DFT results

- tetragonal Sc₃MgGa₁₂ in P4/mmm: r²SCAN unit-cell volume (16 atoms) 273.6 Å³
- cubic InGe in F-43m: r²SCAN unit-cell volume (Z = 4) 232.2 Å³
- CsSr2Nb3O10 in P4/mmm: SevenNet-l3i5 (machine-learned potential) unit-cell volume (Z = 1) 251.0 Å³, volume per atom 15.69 Å³
- orthorhombic Ga₂PAs in Cmm2: PET-MAD-S 1.6+D3(BJ) (machine-learned potential) unit-cell volume 676.2 Å³, number of formula units Z 8
- orthorhombic ZrRhPdAg in Pmmm: PBEsol unit-cell volume (Z = 1) 63.54 Å³
- κ-Co₃AlC in Pm-3m: PET-MAD-S 1.6 (machine-learned potential) unit-cell volume (Z = 1) 50.16 Å³
- wurtzite beryllium selenide in P6₃mc: r2SCAN+D3(BJ) unit-cell volume (Z = 2) 67.90 Å³
- rhombohedral ZrSn₃Se₈ in R-3m: rVV10 unit-cell volume (hexagonal axes) 977.8 Å³, number of formula units Z 3
- rhombohedral Mg₂InN in R-3m: r²SCAN unit-cell volume (hexagonal axes, 12 atoms) 203.3 Å³
- Th2C in Fd-3m: r²SCAN unit-cell volume (48 atoms) 1201 Å³, volume per atom 25.02 Å³
- CsGaSO3Cl3F in P1: r2SCAN+rVV10 unit-cell volume (Z = 1) 235.7 Å³, volume per atom 23.57 Å³
- rhombohedral InGaF₆ in R-3: HSE06 unit-cell volume (hexagonal axes) 336.9 Å³, number of atoms in the cell 24
- cubic Au₇Al₁₆As in Fm-3m: r²SCAN unit-cell volume (96 atoms) 1750 Å³
- Pt5Sn in C2/m: r²SCAN unit-cell volume (12 atoms) 191.6 Å³, volume per atom 15.97 Å³
- tetragonal AlPdAu₆ in I4/mmm: r²SCAN unit-cell volume (16 atoms) 268.2 Å³, volume per atom 16.76 Å³
- CrSi2 in Fm-3m: MACE-MPA-0 (machine-learned potential) unit-cell volume 164.3 Å³, number of formula units Z 4